Computed values

formula & space group & method & result \\
\hline
Co$_7$Ge$_2$ & #229 & r2SCAN & conventional cell volume (Z = 6) 616.1 Å³ \\
monoclinic KClO3 & P21/m & MACE-MPA-0 (a learned potential that was trained on PBE), at its own relaxed structure and not DFT's & conventional cell volume (10 atoms) 191.3 Å³ \\
Al$_2$S$_3$ (aluminum sulfide) & #167 & PBE & volume of the conventional unit cell (hexagonal axes, Z = 6) 527.5 Å³ \\
rock-salt LiBr & Fm-3m & PBE & unit-cell volume (Z = 4) 167.6 Å³ \\
BaInO6I & P312 & PBEsol & cell volume 144.4 Å³; number of formula units Z 1; volume per atom 16.05 Å³ \\
ReIrSi$_3$ & #60 & r2SCAN & conventional cell volume (Z = 8) 568.8 Å³ \\
Nb$_2$Zr$_4$B$_3$C & #5 & PET-OMAD-S (machine-learned potential) & volume of the conventional unit cell (20 atoms) 307.6 Å³ \\
antifluorite lithium selenide & - & PBE & unit cell volume 216.8 Å³; number of atoms in the cell 12 \\
TaN & P-62m & HISS+SOC & cell volume V (6 atoms) 66.83 Å³ \\
Ag$_2$CuAl$_6$ & #71 & PBEsol & conventional cell volume 312.9 Å³; number of atoms in the cell 18 \\
Pd4AgHg3 & P4/mmm & r2SCAN & volume of the unit cell (8 atoms) 136.8 Å³ \\
Cs$_2$BaGe$_4$ & #156 & r2SCAN & unit cell volume (7 atoms) 355.0 Å³ \\
Co2HoB2 & No. 139 & PBE & conventional cell volume 116.7 Å³; number of atoms in the cell 10; volume per atom 11.67 Å³ \\
NbW3CN3 & P3m1 & PBE & volume of the conventional unit cell (8 atoms) 85.02 Å³ \\
YZn$_3$Al$_4$ & #123 & r2SCAN & unit cell volume (Z = 1) 143.1 Å³ \\
ZrIrAgAl & F-43m & SevenNet-l3i5 (machine-learned potential) & unit cell volume 269.2 Å³; number of atoms in the cell 16 \\
Ta$_2$Fe$_3$Mn & #166 & HSEsol & volume of the unit cell (hexagonal axes, Z = 3) 249.1 Å³ \\
ZrPdSi & Pnma & HISS & volume of the conventional unit cell (12 atoms) 194.6 Å³; volume per atom 16.22 Å³ \\
TlScO2 & Ima2 & r2SCAN & volume of the unit cell (Z = 4) 288.8 Å³ \\
Pd$_2$TeCl$_2$ & #72 & r2SCAN+rVV10 & unit-cell volume 500.0 Å³; number of atoms in the cell 20; volume per atom 25.00 Å³ \\
MnNiF$_4$ & #65 & PBEsol & unit cell volume 141.2 Å³; number of atoms in the cell 12; volume per atom 11.76 Å³ \\
PbAl$_2$ZrO$_6$ & #123 & PBEsol & cell volume V 101.9 Å³; number of formula units Z 1; volume per atom 10.19 Å³ \\
SrCu$_4$P$_2$ & #166 & r2SCAN & unit cell volume (hexagonal axes) 328.2 Å³; number of formula units Z 3; volume per atom 15.63 Å³ \\
SbB4P5 & R3m & GFN1-xTB (tight binding) & unit cell volume (hexagonal axes, 30 atoms) 405.7 Å³ \\
CdHe2TiF6 & Fm-3m & LDA & unit-cell volume (Z = 4) 520.7 Å³ \\
UY3Li4Se8 & No. 166 & r2SCAN & unit cell volume (hexagonal axes) 1135 Å³; number of atoms in the cell 48 \\
zincblende aluminum phosphide & - & GFN1-xTB (tight binding) & unit-cell volume 172.0 Å³; number of atoms in the cell 8; volume per atom 21.50 Å³ \\
MgCd2HgS4 & P3m1 & r2SCAN & volume of the unit cell (8 atoms) 199.3 Å³ \\
PaAg2 & R-3m & optB86b-vdW & unit cell volume (hexagonal axes) 183.5 Å³; number of atoms in the cell 9 \\
TaW$_5$Nb$_2$ & #139 & PET-OMat-S (machine-learned potential) & unit cell volume 269.6 Å³; number of atoms in the cell 16; volume per atom 16.85 Å³ \\
Fe$_2$GeO$_4$ (iron orthogermanate) & #227 & r2SCAN+U & conventional cell volume 600.3 Å³; number of atoms in the cell 56 \\
K2WAgBr6 & Fm-3m & PBEsol & volume of the conventional unit cell (40 atoms) 1181 Å³ \\